{"compound": "Rb2BeGeSe4", "space_group": "Fddd", "method": "r2SCAN+rVV10", "hole eff. mass (a direction) [m_0]": 1.0, "hole effective mass along [010] [m_0]": 1.1, "mh* along c [m_0]": 11}
{"compound": "LiNiPdO4", "space_group": "Imma", "method": "r2SCAN+U", "mh* along c [m_0]": 1.9, "hole effective mass along [010] [m_0]": 1.9, "hole eff. mass (a direction) [m_0]": 3.8}
{"compound": "NpTeI", "space_group": "Pmmn", "method": "r2SCAN+rVV10", "hole effective mass along [010] [m_0]": 0.35, "hole eff. mass (a direction) [m_0]": 19, "mh* along c [m_0]": 20}
{"compound": "Rb3Bi2NpTe6", "space_group": "C2/m", "method": "r2SCAN+rVV10", "mh* at 7° from [101] [m_0]": 7.0, "mh* at 13° from [10−1] [m_0]": 27, "hole effective mass along [010] [m_0]": 48}
{"compound": "Cs3KCr2O8", "space_group": "P-3m1", "method": "r²SCAN", "in-plane (ab) hole effective mass [m_0]": 12, "mh* along c [m_0]": 4.5}
{"compound": "Rb5KCl6", "space_group": "C2/m", "method": "r2SCAN+rVV10", "hole effective mass along [010] [m_0]": 3.9, "mh* at 5° from [101] [m_0]": 3.9, "mh* at 5° from [10−1] [m_0]": 3.9}
{"compound": "KTlIn2Te4", "space_group": "I422", "method": "r2SCAN+rVV10", "in-plane (ab) hole effective mass [m_0]": 0.67, "mh* along c [m_0]": 1.6}
{"compound": "Ba2SnTe4", "space_group": "P2_1/c", "method": "r2SCAN+rVV10", "m* of holes at 8° from the normal to (001) [m_0]": 0.23, "hole effective mass along [010] [m_0]": 1.4, "mh at 8° to [100] [m_0]": 1.9}
{"compound": "potassium fluorozirconate", "space_group": "Cmcm", "method": "r²SCAN", "hole effective mass along [010] [m_0]": 9.8, "hole eff. mass (a direction) [m_0]": 12}
{"compound": "C16H18N4O2", "space_group": "P-1", "method": "r2SCAN+rVV10", "mh* at 28° from [1−11] [m_0]": 4.8, "mh* at 17° from [11−1] [m_0]": 19, "mh* at 21° from [011] [m_0]": 37}
{"compound": "Ba3MgH8", "space_group": "P6_3mc", "method": "r²SCAN", "in-plane (ab) hole effective mass [m_0]": 1.7, "mh* along c [m_0]": 1.3}
{"compound": "K3Nd2ErO6", "space_group": "C2/m", "method": "r²SCAN", "mh at 5° to [100] [m_0]": 2.5, "hole effective mass along [010] [m_0]": 2.9, "m* of holes at 5° from the normal to (001) [m_0]": 11}
{"compound": "FeTh2S5", "space_group": "C2/c", "method": "r²SCAN", "hole effective mass mh* normal to the (001) plane [m_0]": 2.8, "hole eff. mass (a direction) [m_0]": 7.4, "hole effective mass along [010] [m_0]": 7.8}
{"compound": "RaHfF6", "space_group": "R-3m", "method": "r²SCAN", "in-plane (ab) hole effective mass [m_0]": 2.6, "mh* along c [m_0]": 14}
{"compound": "Tl2HgF8", "space_group": "C2/m", "method": "r²SCAN", "effective mass of holes at 3° to the bc-plane normal [m_0]": 1.7, "hole effective mass along [010] [m_0]": 3.0, "mh at 3° to [001] [m_0]": 8.6}
{"compound": "barium chlorate", "space_group": "Fdd2", "method": "r²SCAN", "hole eff. mass (a direction) [m_0]": 9.3, "hole effective mass along [010] [m_0]": 16, "mh* along c [m_0]": 18}
{"compound": "cadmium sulphate", "space_group": "Cmcm", "method": "r²SCAN", "hole eff. mass (a direction) [m_0]": 1.7, "mh* along c [m_0]": 1.8, "hole effective mass along [010] [m_0]": 2.5}
{"compound": "Tl2SrCeS4", "space_group": "P2/m", "method": "r2SCAN+rVV10", "m* of holes at 2° from the normal to (001) [m_0]": 0.41, "hole effective mass along [010] [m_0]": 0.76, "mh at 2° to [100] [m_0]": 1.6}
{"compound": "BaNb2F12", "space_group": "P1", "method": "r²SCAN", "mh* at 4° from [1−10] [m_0]": 12, "mh* at 4° from [110] [m_0]": 30}
{"compound": "SmTbBr3", "space_group": "C2/m", "method": "r2SCAN+rVV10", "hole effective mass along [010] [m_0]": 1.5, "mh at 2° to [100] [m_0]": 2.7, "m* of holes at 2° from the normal to (001) [m_0]": 41}
{"compound": "BaHAsO4·H2O", "space_group": "Pbca", "method": "r²SCAN", "hole eff. mass (a direction) [m_0]": 5.8, "hole effective mass along [010] [m_0]": 22}
{"compound": "C10H10Cl4N6Zn", "space_group": "Cmc2_1", "method": "r2SCAN+rVV10", "hole effective mass along [010] [m_0]": 7.6, "mh* along c [m_0]": 8.1}
{"compound": "AcPaSi2O8", "space_group": "I-4m2", "method": "r²SCAN", "in-plane (ab) hole effective mass [m_0]": 1.0, "mh* along c [m_0]": 7.5}
{"compound": "Y2VO5", "space_group": "C2/c", "method": "r2SCAN+U", "hole effective mass along [010] [m_0]": 6.6, "effective mass of holes at 13° to the bc-plane normal [m_0]": 8.8, "mh at 13° to [001] [m_0]": 43}